Computed values

formula & space group & functional & result \\
\hline
tetragonal CuTiLa2As2O2 & No. 115 & DFT (r2SCAN) & number of 3d electrons per copper atom in filled states 9.7; normalized first moment of the occupied Cu 3d projected density of states about EF -3.57 eV; number of 4s electrons per arsenic atom in filled states 1.6; normalized first moment of the occupied As 4s projected density of states about EF -11.63 eV; number of 4p electrons per arsenic atom in filled states 4.0; normalized first moment of the occupied As 4p projected density of states about EF -3.53 eV \\
orthorhombic Pt6Fe5V & No. 65 & DFT (r2SCAN) & number of 3d electrons per vanadium atom in filled states 3.8; normalized first moment of the occupied V 3d projected density of states about EF -2.34 eV; number of 3d electrons per iron atom in filled states 6.5; normalized first moment of the occupied Fe 3d projected density of states about EF -3.36 eV; number of 5d electrons per platinum atom in filled states 9.0; normalized first moment of the occupied Pt 5d projected density of states about EF -3.98 eV \\
triclinic NH4NiWSe4 & No. 1 & r2SCAN+rVV10 & number of 5d electrons per tungsten atom in filled states 4.5; occupied W 5d band center relative to the valence band maximum -3.32 eV; number of 4p electrons per selenium atom in filled states 4.5; occupied Se 4p band center relative to the valence band maximum -3.10 eV \\
hexagonal Sr5P3O13H & No. 173 & DFT (r2SCAN) & number of 1s electrons per hydrogen atom in filled states 0.3; occupied H 1s band center relative to the valence band maximum -4.45 eV; number of 3p electrons per phosphorus atom in filled states 1.0; occupied P 3p band center relative to the valence band maximum -4.48 eV; number of 2p electrons per oxygen atom in filled states 5.1; occupied O 2p band center relative to the valence band maximum -2.11 eV \\
orthorhombic NiSc2Si & No. 38 & DFT (r2SCAN) & number of 3d electrons per scandium atom in filled states 1.8; normalized first moment of the occupied Sc 3d projected density of states about EF -1.82 eV; number of 3d electrons per nickel atom in filled states 8.9; normalized first moment of the occupied Ni 3d projected density of states about EF -2.04 eV; number of 3p electrons per silicon atom in filled states 3.4; normalized first moment of the occupied Si 3p projected density of states about EF -2.77 eV \\
CsYTe3O8 & R-3 & DFT (r2SCAN) & number of 5p electrons per tellurium atom in filled states 1.9; occupied Te 5p band center relative to the valence band maximum -4.20 eV; number of 2p electrons per oxygen atom in filled states 5.0; occupied O 2p band center relative to the valence band maximum -2.43 eV \\
rhombohedral ordered Ba0.8Ca0.2Po & No. 166 & r2SCAN+rVV10 & number of 5p electrons per barium atom in filled states 6.0; occupied Ba 5p band center relative to the valence band maximum -13.00 eV; number of 6p electrons per polonium atom in filled states 5.4; occupied Po 6p band center relative to the valence band maximum -1.21 eV \\
ScFeGa & Amm2 & DFT (r2SCAN) & number of 3d electrons per scandium atom in filled states 1.9; normalized first moment of the occupied Sc 3d projected density of states about EF -1.67 eV; number of 3d electrons per iron atom in filled states 6.8; normalized first moment of the occupied Fe 3d projected density of states about EF -2.30 eV; number of 4s electrons per gallium atom in filled states 1.1; normalized first moment of the occupied Ga 4s projected density of states about EF -6.93 eV \\
hexagonal GaInZn4O7 & No. 194 & DFT (r2SCAN) & number of 4s electrons per gallium atom in filled states 0.5; occupied Ga 4s band center relative to the valence band maximum -6.69 eV; number of 4p electrons per gallium atom in filled states 0.7; occupied Ga 4p band center relative to the valence band maximum -4.64 eV; number of 2p electrons per oxygen atom in filled states 5.2; occupied O 2p band center relative to the valence band maximum -2.88 eV \\
monoclinic ThAu2K2Te4 & No. 12 & r2SCAN+rVV10 & number of 3p electrons per potassium atom in filled states 6.0; occupied K 3p band center relative to the valence band maximum -14.55 eV; number of 5d electrons per gold atom in filled states 9.7; occupied Au 5d band center relative to the valence band maximum -4.17 eV; number of 6d electrons per thorium atom in filled states 2.5; number of 5f electrons per thorium atom in filled states 0.6 \\
Bi2Cu2InO4Se2 & I4/mmm & r2SCAN+rVV10 & number of 4p electrons per selenium atom in filled states 4.8; normalized first moment of the occupied Se 4p projected density of states about EF -3.36 eV \\
cubic Bi4Au3Sm3 & No. 220 & r2SCAN+rVV10 & number of 6p electrons per bismuth atom in filled states 3.6; occupied Bi 6p band center relative to the valence band maximum -2.52 eV \\
monoclinic Sn2CdBaF8 & No. 10 & r2SCAN+rVV10 & number of 5p electrons per barium atom in filled states 5.9; occupied Ba 5p band center relative to the valence band maximum -11.20 eV; number of 4d electrons per cadmium atom in filled states 9.9; occupied Cd 4d band center relative to the valence band maximum -7.21 eV; number of 5s electrons per tin atom in filled states 1.7; occupied Sn 5s band center relative to the valence band maximum -3.57 eV \\
cubic Pd7Ru & No. 225 & DFT (r2SCAN) & number of 4d electrons per ruthenium atom in filled states 6.9; normalized first moment of the occupied Ru 4d projected density of states about EF -2.88 eV; number of 4d electrons per palladium atom in filled states 9.3; normalized first moment of the occupied Pd 4d projected density of states about EF -2.66 eV \\
tetragonal Fe5Ti3B2 & No. 127 & DFT (r2SCAN) & number of 3d electrons per titanium atom in filled states 2.9; normalized first moment of the occupied Ti 3d projected density of states about EF -2.16 eV; number of 3d electrons per iron atom in filled states 6.9; normalized first moment of the occupied Fe 3d projected density of states about EF -2.21 eV; number of 2p electrons per boron atom in filled states 2.8; normalized first moment of the occupied B 2p projected density of states about EF -4.14 eV \\
monoclinic La4Sb2PS & No. 10 & r2SCAN+rVV10 & number of 5d electrons per lanthanum atom in filled states 2.0; number of 4f electrons per lanthanum atom in filled states 0.2; normalized first moment of the occupied La 4f projected density of states about EF -1.97 eV; number of 5s electrons per antimony atom in filled states 1.5; normalized first moment of the occupied Sb 5s projected density of states about EF -8.92 eV; number of 5p electrons per antimony atom in filled states 3.7 \\
orthorhombic BiSb & No. 51 & r2SCAN+rVV10 & number of 6s electrons per bismuth atom in filled states 1.9; normalized first moment of the occupied Bi 6s projected density of states about EF -11.05 eV; number of 6p electrons per bismuth atom in filled states 3.1; normalized first moment of the occupied Bi 6p projected density of states about EF -2.93 eV; number of 5s electrons per antimony atom in filled states 1.8; normalized first moment of the occupied Sb 5s projected density of states about EF -9.27 eV \\
rhombohedral ScLaBa3S6 & No. 167 & r2SCAN+rVV10 & number of 3p electrons per sulfur atom in filled states 5.1; occupied S 3p band center relative to the valence band maximum -1.40 eV \\
P-phase MoCu2S4 & - & r2SCAN+rVV10 & number of 3d electrons per copper atom in filled states 9.6; occupied Cu 3d band center relative to the valence band maximum -2.61 eV; number of 4d electrons per molybdenum atom in filled states 5.1; number of 3p electrons per sulfur atom in filled states 4.5; occupied S 3p band center relative to the valence band maximum -3.26 eV \\
rhombohedral GaSc3O6 & No. 148 & DFT (r2SCAN) & number of 2p electrons per oxygen atom in filled states 5.0; occupied O 2p band center relative to the valence band maximum -1.75 eV \\
rhombohedral CuNi2Ge4 & No. 166 & DFT (r2SCAN) & number of 3d electrons per nickel atom in filled states 8.9; normalized first moment of the occupied Ni 3d projected density of states about EF -2.66 eV; number of 3d electrons per copper atom in filled states 9.7; normalized first moment of the occupied Cu 3d projected density of states about EF -3.56 eV; number of 4s electrons per germanium atom in filled states 1.5; normalized first moment of the occupied Ge 4s projected density of states about EF -8.86 eV \\
orthorhombic In2Ru2Y5 & No. 64 & DFT (r2SCAN) & number of 4d electrons per yttrium atom in filled states 1.9; normalized first moment of the occupied Y 4d projected density of states about EF -1.80 eV; number of 4d electrons per ruthenium atom in filled states 7.5; normalized first moment of the occupied Ru 4d projected density of states about EF -2.04 eV; number of 5s electrons per indium atom in filled states 1.3; normalized first moment of the occupied In 5s projected density of states about EF -5.54 eV \\
monoclinic MnLi4SiO6 & No. 5 & r2SCAN+U & number of 3d electrons per manganese atom in filled states 4.8; occupied Mn 3d band center relative to the valence band maximum -3.49 eV; number of 3p electrons per silicon atom in filled states 0.8; occupied Si 3p band center relative to the valence band maximum -4.63 eV; number of 2p electrons per oxygen atom in filled states 5.2; occupied O 2p band center relative to the valence band maximum -2.48 eV \\
Cd5Te4S & R3m & r2SCAN+rVV10 & number of 3p electrons per sulfur atom in filled states 5.2; occupied S 3p band center relative to the valence band maximum -2.71 eV \\